Calculated properties

CrGeSbO6 [P4_2nm]
functional: r²SCAN+U
antimony 5s occupation number per atom: 0.7
mean energy of the filled antimony 5s states measured from the valence band edge: -9.06 eV
antimony 5p occupation number per atom: 1.1
mean energy of the filled antimony 5p states measured from the valence band edge: -5.68 eV
oxygen 2p occupation number per atom: 5.0
mean energy of the filled oxygen 2p states measured from the valence band edge: -3.58 eV

V6WRu5 [Cmmm]
functional: r2SCAN
vanadium 3d occupation number per atom: 3.8
occupied V 3d band centre relative to E_F: -2.66 eV
tungsten 5d occupation number per atom: 5.1
occupied W 5d band centre relative to E_F: -2.85 eV
ruthenium 4d occupation number per atom: 7.3
occupied Ru 4d band centre relative to E_F: -3.53 eV

Ce2CrN3 [Immm]
functional: r2SCAN
cerium 5d occupation number per atom: 1.7
occupied Ce 5d band centre relative to E_F: -3.20 eV
cerium 4f occupation number per atom: 1.0
occupied Ce 4f band centre relative to E_F: -1.57 eV
chromium 3d occupation number per atom: 4.5
occupied Cr 3d band centre relative to E_F: -2.30 eV

TaFe2B2 [I4/mmm]
functional: r2SCAN
tantalum 5d occupation number per atom: 3.9
occupied Ta 5d band centre relative to E_F: -3.82 eV
iron 3d occupation number per atom: 6.7
occupied Fe 3d band centre relative to E_F: -3.29 eV
boron 2p occupation number per atom: 2.8
occupied B 2p band centre relative to E_F: -4.79 eV

ordered Nb3Ga0.5Al0.5 [Pm-3]
functional: r2SCAN
niobium 4d occupation number per atom: 4.3
occupied Nb 4d band centre relative to E_F: -1.87 eV
gallium 4s occupation number per atom: 1.0
occupied Ga 4s band centre relative to E_F: -7.05 eV
gallium 4p occupation number per atom: 2.3
occupied Ga 4p band centre relative to E_F: -2.62 eV

RbCdAsCl6 [P312]
functional: r²SCAN+rVV10
rubidium 4p occupation number per atom: 6.0
mean energy of the filled rubidium 4p states measured from the valence band edge: -8.95 eV
cadmium 4d occupation number per atom: 10
mean energy of the filled cadmium 4d states measured from the valence band edge: -6.92 eV
arsenic 4s occupation number per atom: 2.0
mean energy of the filled arsenic 4s states measured from the valence band edge: -8.83 eV

LuWO4 [I41/a]
functional: r²SCAN+U
lutetium 5d occupation number per atom: 1.1
mean energy of the filled lutetium 5d states measured from the valence band edge: -5.80 eV
lutetium 4f occupation number per atom: 14
mean energy of the filled lutetium 4f states measured from the valence band edge: -4.12 eV
tungsten 5d occupation number per atom: 3.3
mean energy of the filled tungsten 5d states measured from the valence band edge: -5.75 eV

Ca2Au3In4Si2 [Cmmm]
functional: r2SCAN
silicon 3p occupation number per atom: 3.4
occupied Si 3p band centre relative to E_F: -3.27 eV